DFT results

ScIr6Si4 (P-6m2)
functional: r2SCAN
NN Ir–Si separation: 2.35 Å
NN Sc–Si separation: 3.00 Å

RbAgPuTe2S (P21/m)
functional: r2SCAN+rVV10
NN Pu–S separation: 2.72 Å
NN Ag–Te separation: 2.82 Å
NN Rb–S separation: 3.40 Å

PuClF (P-6m2)
functional: r2SCAN
NN Pu–F separation: 2.45 Å
NN Pu–Cl separation: 3.06 Å

CsZn2UCl8 (R-3)
functional: r2SCAN+U
NN Zn–Cl separation: 2.18 Å
NN U–Cl separation: 2.78 Å
NN Cs–Cl separation: 3.77 Å